With WC, we obtain for Fe2GaSi (P4/mmm) a theoretical band-gap energy of 0.00 eV.